Q: What does r²SCAN+rVV10 give for rhombohedral thallous oxide (Tl2O) [R-3m]?
A: The unit-cell volume (hexagonal axes) is 203.3 Å³ and the number of atoms in the cell is 9.

Q: What does r²SCAN give for chalcopyrite silver gallium telluride?
A: The cell volume V is 491.4 Å³ and the number of formula units Z is 4.